First-principles data

Zr4Sn2CN in P-3m1 by r2SCAN => energy of formation -1.05 eV/atom
cesium dibromoiodide in P6_3/mmc by WC => energy of formation -1.29 eV/atom
Sr2Zn3 in Cmcm by r2SCAN => energy of formation -0.23 eV/atom
ZrCoGe in Pnma by SevenNet-0 (machine-learned potential) => energy of formation -0.73 eV/atom
Sr2Pd4AuBi3 in P-4m2 by r2SCAN+rVV10 => energy of formation -0.59 eV/atom
Ta3NbPd8 in Immm by r2SCAN => energy of formation -0.44 eV/atom
Ba2SmInSe5 in Cmc21 by LDA => energy of formation -1.66 eV/atom
Au6ZnGe2 in C2/m by r2SCAN => energy of formation 0.04 eV/atom
SrTeSe2 in P4mm by HSE06 => energy of formation -1.00 eV/atom
Ba2Pd4PtSb3 in P-4m2 by r2SCAN => energy of formation -0.76 eV/atom
chalcopyrite AgInSe2 in I-42d by rev-vdW-DF2 => energy of formation -0.36 eV/atom; vs experimental value: formation enthalpy -241.8 kJ/mol
CdIn2SiO6 in R3 by SCAN (remark: doubtful: it includes the strain energy of another functional's geometry) => energy of formation -2.00 eV/atom
Y3Mg3RhCuZn in P-6 by r2SCAN => energy of formation -0.40 eV/atom
Cs3CaPb2Cl9 in P-3m1 by r2SCAN+rVV10 => energy of formation -2.10 eV/atom
Na2IrNi in R3m by MACE-MPA-0 (machine-learned potential) (remark: doubtful: it includes the strain energy of another functional's geometry) => energy of formation 0.34 eV/atom
BiNOF6 in P-1 by r2SCAN+rVV10 => energy of formation -1.58 eV/atom
cesium fluorochromate in Cc by HSE06+D3 => energy of formation -1.94 eV/atom
rock-salt neodymium monosulfide by r2SCAN => energy of formation -2.31 eV/atom; vs experimental value: formation enthalpy -108 kcal/mol (298 K)
Cd6SSe5 in C2/m by r2SCAN => energy of formation -0.67 eV/atom
CrSnSe4 in C2/m by r2SCAN+rVV10 => energy of formation -0.51 eV/atom
CdSn5Te6 in C2/m by PBEsol => energy of formation -0.28 eV/atom
Na2Be4(B2O5)(BO3)2 in P1 by r2SCAN+D4 => energy of formation -2.72 eV/atom
MgIn2CdCl6 in R3 by HSE06 => energy of formation -1.27 eV/atom
Pb3Fe2F12 in P-1 by r2SCAN+U => energy of formation -2.62 eV/atom